Al2MgSiN4 in I-42m by r2SCAN -> bulk modulus 202 GPa
MnFeC in P63mc by PBEsol -> bulk modulus 340 GPa